Q: What does r2SCAN give for CaScPt₂ (P4/mmm)?
A: The conventional cell volume is 77.24 Å³ and the number of formula units Z is 1.

Task: estimate the PET-OMat-S (machine-learned potential) result for η-MgZn₂.
Answer: unit cell volume (12 atoms) 200.2 Å³

Q: What does LDA give for cubic perovskite KNbO₃?
A: The cell volume V is 61.82 Å³, the number of formula units Z is 1 and the volume per atom is 12.36 Å³.

Q: What does rSCAN give for Te (P3₁21)?
A: The cell volume V is 108.2 Å³ and the number of atoms in the cell is 3.

Task: estimate the PBE result for PbSnPSb (R3m).
Answer: unit-cell volume (hexagonal axes) 402.1 Å³ and number of atoms in the cell 12

Task: estimate the r2SCAN result for AuCu3-type LuPd₃.
Answer: cell volume V 66.74 Å³, number of atoms in the cell 4 and volume per atom 16.68 Å³

Task: estimate the r2SCAN+rVV10 result for Cs₂ThI₆ (Fm3̄m).
Answer: unit cell volume (36 atoms) 1704 Å³

Task: estimate the PBE result for Ni5AuSn2 (Amm2).
Answer: unit cell volume 224.3 Å³ and number of formula units Z 2

Task: estimate the rVV10 result for Cs2Ag2TiS4 (P42/mcm).
Answer: volume of the unit cell 503.3 Å³ and number of atoms in the cell 18

Task: estimate the r2SCAN+rVV10 result for Pd₂Ni₂AgIn₅ (P3m1).
Answer: unit cell volume 182.6 Å³ and number of formula units Z 1

Task: estimate the r2SCAN result for KBiS₂ (P3̄m1).
Answer: conventional cell volume 110.3 Å³ and number of atoms in the cell 4

Q: What does MS2 give for Hg₇InS₆Cl₅ (P1̄)?
A: The cell volume V is 992.6 Å³, the number of atoms in the cell is 38 and the volume per atom is 26.12 Å³.

Q: What does PBEsol give for Ag₂HgSnS₂Se₂ (Cm)?
A: The cell volume (32 atoms) is 818.7 Å³.

Task: estimate the r2SCAN result for Ga2AlP3 (P3m1).
Answer: unit-cell volume (12 atoms) 244.3 Å³ and volume per atom 20.36 Å³

Q: What does LDA give for half-Heusler TiPdSn?
A: The conventional cell volume (Z = 4) is 223.7 Å³.

Task: estimate the PBEsol result for Pd₆Au₂Mg₃Cd (I4mm).
Answer: unit cell volume 379.1 Å³ and number of atoms in the cell 24

Task: estimate the optPBE-vdW result for Mn₂Fe₅Pt₃ (P2/m) (remark: doubtful).
Answer: unit cell volume 137.5 Å³, number of atoms in the cell 10 and volume per atom 13.75 Å³

Task: estimate the r2SCAN+rVV10 result for Cs₄Fe₂O₃Te₂ (P3̄m1).
Answer: volume of the conventional unit cell (11 atoms) 332.2 Å³

Q: What does PET-OMAD-S (machine-learned potential) give for SiGe2N4 (Imma)?
A: The cell volume is 261.8 Å³ and the number of atoms in the cell is 28.

Task: estimate the PET-OMat-S (machine-learned potential) result for LaIrGe (I4₁md).
Answer: cell volume (12 atoms) 276.8 Å³

Task: estimate the r2SCAN result for Sb₄O₅Br₂ (P2₁/c).
Answer: volume of the unit cell (Z = 2) 466.4 Å³ and volume per atom 21.20 Å³

Q: What does BEEF-vdW give for sillenite-type Bi₁₂TiO₂₀?
A: The cell volume V is 1129 Å³ and the number of atoms in the cell is 66.

Q: What does HSE06 give for TiNbMo₄ (F4̄3m)?
A: The unit cell volume (24 atoms) is 400.7 Å³.

Task: estimate the HSE06 result for Pd₂CuSn₂ (P3̄m1).
Answer: conventional cell volume 92.35 Å³ and number of atoms in the cell 5

Task: estimate the r2SCAN+D3(BJ) result for Cs₃AuI₂ (I4/mmm).
Answer: unit cell volume 650.7 Å³ and number of atoms in the cell 12

Task: estimate the r2SCAN result for CeThPoO₆ (Cm).
Answer: cell volume V (Z = 2) 250.9 Å³

Q: What does PBEsol give for BeHgZnTe₃ (Cm)?
A: The volume of the unit cell is 332.6 Å³, the number of formula units Z is 2 and the volume per atom is 27.72 Å³.

Task: estimate the PBE+U result for Ti₂CrMnO₆ (P1).
Answer: cell volume (10 atoms) 112.1 Å³

Q: What does PBEsol give for Zn₅Al₂ (C2/c)?
A: The unit cell volume (Z = 4) is 419.0 Å³.

Task: estimate the PBEsol result for ScZrGe4 (F-43m).
Answer: cell volume 436.5 Å³, number of formula units Z 4 and volume per atom 18.19 Å³

Q: What does r2SCAN+rVV10 give for C₁₀H₁₈Cl₄CoN₂O₂ (P1̄)?
A: The conventional cell volume (74 atoms) is 775.5 Å³.

Task: estimate the r2SCAN+U+rVV10 result for LiCrPO4 (P21/m).
Answer: unit cell volume (14 atoms) 144.5 Å³